Calculated properties

| formula | space group | system | theory | T_c (isotropic Migdal–Eliashberg) [K] |
|---|---|---|---|---|
| CdAg₃ | #139 | - | isotropic Eliashberg theory in r2SCAN | 0.0 |
| PdLiH₂ | #123 | spin-orbit: if heavy | isotropic Eliashberg theory in r2SCAN | 2.1 |
| Cu₃MgH | #221 | spin-orbit: if heavy | isotropic Eliashberg theory in r2SCAN | 38.9 |
| C15 Rh₂La | #227 | - | isotropic Eliashberg theory in r2SCAN | 0.0 |
| Cu₆Sr₂P₅ | #139 | - | isotropic Eliashberg theory in r2SCAN | 0.1 |